Compound; Symmetry; Method; Remark; Result
ZnZrO3; Pnma; r2SCAN; without LO-TO splitting; ω_max(Γ) 727 cm^-1
monoclinic As4 Ca3 Ni2; C2/m; r2SCAN; -; enthalpy of formation -0.90 eV/atom